Ba4Si3Br2 (P2_1/m)
functional: r2SCAN+rVV10
calculated band gap: 0.0 eV

Ba2PdPtO6 (P-3m1)
functional: r2SCAN
remark: has imaginary modes
electronic permittivity: 5.11
refractive index: 2.26
birefringence: 0.617
reflectance below the gap: 0.149
electronic polarisability: 20.8 Å³ per formula unit
highest polar longitudinal frequency: 600 cm-1

SrZnTeO5(001) surface (C2/c), top layer a half layer of SrZnO, then 2 O, from the bulk band edges
functional: HSE06
surface electron affinity: 3.1 eV

AcBi3S6 (P21/m), Bi vacancy, site 2e at 0.06 0.25 0.16
functional: r2SCAN+rVV10 with HSE06 band edges
remark: further charges may be stable
transition level above valence band (+3/+1): 0.28 eV
transition level below conduction band (+3/+1): 1.76 eV
transition level above valence band (+1/-3): 0.93 eV
transition level below conduction band (+1/-3): 1.11 eV

TaSn2S3Te2Se (Cm)
functional: MS0
remark: doubtful: it includes the strain energy of another functional's geometry
formation energy: -0.4 eV per atom

C18H12F2O6 (P2_1/c)
functional: r2SCAN+rVV10 shifted to the HSE06 gap
refractive index at 589 nm (along b): 1.60
refractive index at 589 nm (at 34° from a): 1.71
refractive index at 589 nm (at 25° from c): 1.89

Fm-3m MgO(100) on Fd-3m ZnAl2O4(100)
functional: r2SCAN+rVV10
shortest distance across: 1.84 Å
interface dipole: -1.58 eV

PdSe (R-3m)
functional: r2SCAN+rVV10
magnetic moment: 0.0 μB per atom

Bi2S2Te (R-3m), sheet, 2 layers
functional: optB86b-vdW
surface ionization energy: 6.3 eV

Sr4Sn5Ge2 (P2/m)
functional: r2SCAN
permittivity at 633 nm (ε1): -2.4
permittivity at 633 nm (ε2): 16

Ba2ZnUO6 (Fm-3m)
functional: r2SCAN
volume: 15 Å³ per atom

Al0.733V0.267Sb (F-43m), random alloy
functional: r2SCAN+rVV10
mean nearest neighbour distances (Al–Sb): 2.67 Å
mean nearest neighbour distances (V–Sb): 2.68 Å